According to r2SCAN meta-GGA, Ga2InMg (space group P4/mmm) has a quadrupole asymmetry parameter for gallium of 0.63, a Ga quadrupolar coupling constant CQ (absolute value) of 10.2 MHz and a Ga NQR frequency ν_NQR (highest line) of 5.44 MHz.
At the r2SCAN meta-GGA level, Mo4Nb5Ti2 (space group C2/m) shows a second-largest principal plasma energy ħω_p as a fraction of the largest of 0.79, a flat-surface absorptance averaged over the solar spectrum of 33 %, a visible light transmission (VLT) at 200 nm film thickness of 0.00 %, a plasmonic quality factor −ε1/ε2 at 555 nm of 0.13, a reflectance at 555 nm of 60 % and a reflectance contrast between polarisations at 555 nm of 3 points.
According to r2SCAN+U, Mn2O3Br (space group Pnma) has a Néel temperature of 151 K, a mean-field transition temperature TMF of 285 K, a Curie–Weiss θ of 134 K, a magnon bandwidth of 71 meV, a maximum magnon velocity of 6.7 km/s and a minimum magnon velocity v_min of 2.9 km/s.
According to r2SCAN+SOC, electron carriers in SnAg2Se3 (space group Imm2) (remark: The undoped crystal's own electrons and holes change the coefficient by 10 μV/K or more up to 10¹⁹ per cm³ at 300 K, up to 10²⁰ at 600 K and up to 10²⁰ at 900 K, and the second set's often at heavier doping and lower temperature too. Those values hang on the overlap, and on giving electrons and holes the same relaxation time. r2SCAN can close a real gap) has a S (900 K, doping 1e+18 cm⁻³) of -35 uV/K, a S (900 K, doping 1e+19 cm⁻³) of -42 uV/K, a S (900 K, doping 1e+20 cm⁻³) of -95 uV/K and a S (900 K, doping 1e+21 cm⁻³) of -65 uV/K.
According to DD-RSH-CAM, a Zr_La center in CuLa3O2S3 (space group Pnma) (site 4c at 0.29 0.25 0.39) (remark: further charges may be stable) has a (+1/0) defect level above the top of the valence band of 2.12 eV and a (+1/0) defect level below the bottom of the conduction band of 0.03 eV.
According to r2SCAN+D3(BJ), beta-SeO2 (+1.6% biaxial strain in the (001) plane, other dimensions held) has an average nearest-neighbour interatomic distance of 1.685 Å, a d_min(O–first shell) of 1.620 Å and a largest O–ligand distance in the first coordination shell of 1.816 Å.
According to r2SCAN meta-GGA, CuPt4PdFe2 (space group P4mm) has a density of states at the Fermi energy of 0.72 per eV per atom.
According to r2SCAN+SOC, valence-band holes in VTa9O25 (space group I-4) (remark: The holes are so heavy that they may hop rather than move in bands, which the calculation assumes) has a S (900 K, doping 1e+18 cm⁻³) of 828 uV/K, a S (900 K, doping 1e+19 cm⁻³) of 630 uV/K, a S (900 K, doping 1e+20 cm⁻³) of 432 uV/K and a S (900 K, doping 1e+21 cm⁻³) of 237 uV/K.
At the HSE06 hybrid DFT level, C9H16N2O4S (space group P21) shows a calculated VBM–CBM gap of 6.3 eV.
At the r2SCAN meta-GGA level, GaLa2N3 (space group C2/c) shows a r2SCAN-BTE κl ∥ a at room temperature of 2.75 W/(m K), a b-axis κl at room temperature obtained by solving the BTE with the r²SCAN functional of 2.65 W/(m K), a lattice thermal conductivity along the c axis at room temperature (BTE, r2SCAN) of 2.81 W/(m K), a cutoff MFP giving half of the total lattice thermal conductivity at room temperature by the BTE with the r2SCAN meta-GGA of 30.6 nm, an average lattice thermal conductivity κL at room temperature without isotope scattering (Boltzmann transport equation, r2SCAN) of 2.74 W/(m K) and a τ_4ph⁻¹/τ_tot⁻¹ for heat-carrying modes (r2SCAN-BTE, T = 300 K) of 8.9 %.
At the r2SCAN meta-GGA level, AlSrF5 (space group C2/c) shows an Al quadrupolar coupling constant CQ (absolute value) of 10.2 MHz and an Al NQR frequency ν_NQR (highest line) of 2.76 MHz.
According to PBEsol+DMFT, SnMnSr (space group P4/nmm) (at 2 GPa) has a largest persistent d-electron local moment in the paramagnet of 4.671 μ_B and an instantaneous d-shell moment (maximum over sites) of 4.711 μ_B.
According to r2SCAN meta-GGA, Zr2CoPt (space group Amm2) has an unsigned on-site spin magnetic moment (Co, w/ SOC) of 1.06 μ_B.
According to r2SCAN+rVV10, GaBaTlTe5 (space group I4/mcm) has a bulk modulus K of 31 GPa.
According to optB86b-vdW, Rh6HfSi4 (space group P-6m2) has a N(E) within ~0.4 eV of EF of 0.411 states/eV per atom.
At the HSE06+SOC level, holes in BaBi2O5 (space group Cmcm) shows a S (600 K, doping 1e+18 cm⁻³) of -7 uV/K, a S (600 K, doping 1e+19 cm⁻³) of 5 uV/K, a S (600 K, doping 1e+20 cm⁻³) of 93 uV/K and a S (600 K, doping 1e+21 cm⁻³) of 82 uV/K.